{"formula": "LaRh3SiB", "sg": "Cmcm", "xc": "r²SCAN", "resistivity–mean free path product along the worst axis [×10⁻¹⁶ Ω m²]": 54.7}
{"formula": "Ga2TeS2", "sg": "Cc", "case": "V_{Ga}, position 4a, x/a = 0, y/b = 0.07, z/c = 0", "xc": "HSE06", "remark": "further charges may be stable", "ε(1+/0) − Ev [eV]": 0.65, "Ec − ε(1+/0) [eV]": 1.88, "ε(0/1-) − Ev [eV]": 0.98, "Ec − ε(0/1-) [eV]": 1.55, "ε(1-/2-) − Ev [eV]": 1.66, "Ec − ε(1-/2-) [eV]": 0.87}
{"formula": "magnesium zirconate", "sg": "R-3", "case": "lattice parameters set to MgTiO3 values", "xc": "r²SCAN", "⟨dNN⟩ [Å]": 1.966, "mean distance between the zirconium site and the 6 closest atoms [Å]": 2.069}
{"formula": "Cd4ZnS5", "sg": "R3m", "case": "Cr_{Zn}", "xc": "r2SCAN with HSE06 band edges", "remark": "further charges may be stable", "FWHM at 300 K of the luminescence from electron capture by a centre of charge +1 [eV]": 0.39}
{"formula": "YZrSbO6", "sg": "P-31c", "xc": "r²SCAN", "energy offset between the first and second valence bands [eV]": 0.00}
{"formula": "Ga2GeSe", "sg": "I-42d", "case": "V_{Se}", "xc": "DD-RSH-CAM", "remark": "further charges may be stable", "ε(2+/0) − Ev [eV]": 0.48, "Ec − ε(2+/0) [eV]": 0.85, "ε(0/2-) − Ev [eV]": 1.05, "Ec − ε(0/2-) [eV]": 0.29}
{"formula": "alpha-cobalt iodide", "sg": "P-3m1", "case": "absolute temperature 300 K", "xc": "r2SCAN+U+rVV10", "50% quantile of the κL-weighted phonon frequency distribution [1/cm]": 45, "90% quantile of the κL-weighted phonon frequency distribution [1/cm]": 83}
{"formula": "baddeleyite-type ZrO2(−111)/Rh(111) interface", "xc": "r2SCAN+rVV10", "interlayer distance at the interface [Å]": 1.59}
{"formula": "AlAs(110)/Y2Ti2O7(110) heterointerface", "xc": "r2SCAN+rVV10 with HSE06 band edges", "barrier height for holes going from AlAs to Y2Ti2O7 [eV]": 1.43, "barrier height for electrons going from Y2Ti2O7 to AlAs [eV]": -1.10}
{"formula": "PdAs3", "sg": "Im-3", "xc": "r²SCAN", "Pd 4d PDOS at EF (states/eV/Pd atom)": 0.59, "As 4s PDOS at EF (states/eV/As atom)": 0.10, "As 4p PDOS at EF (states/eV/As atom)": 0.41}
{"formula": "ZnInGaSe2S2", "sg": "C2", "case": "absolute temperature 600 K", "xc": "r²SCAN", "50% quantile of the κL-weighted phonon frequency distribution [1/cm]": 37, "90% quantile of the κL-weighted phonon frequency distribution [1/cm]": 67}
{"formula": "YRh5As2", "sg": "Immm", "xc": "r²SCAN", "reflectivity at 450 nm [%]": 56, "reflectivity at 550 nm [%]": 57, "reflectivity at 633 nm [%]": 57, "reflectivity at 650 nm [%]": 58}
{"formula": "Ba5SnBi2", "sg": "Pnma", "xc": "r2SCAN shifted to the HSE06 gap + SOC", "n (E ∥ a, λ = 589 nm)": 3.28, "refractive index for 589 nm light polarised parallel to the b-axis": 2.84, "refractive index for 589 nm light polarised parallel to the c-axis": 3.16}
{"formula": "KLiRhF6", "sg": "P312", "xc": "HSE06", "max abs(m) in Rh atomic spheres [μB]": 0.63}
{"formula": "Sr2TaN3", "sg": "Cmc2_1", "xc": "r²SCAN", "E_f [eV atom⁻¹]": -1.36}
{"formula": "Cs4UO2(CO3)3", "sg": "C2/c", "xc": "r²SCAN", "modulus of rigidity [GPa]": 10.5, "elastic modulus (E) [GPa]": 27.7, "Poisson's ratio (μ)": 0.31, "mass per unit volume [g/cm³]": 4.51, "inverse volume compressibility [GPa]": 23.0, "universal anisotropy index (5G_V/GR + KV/KR − 6)": 0.60}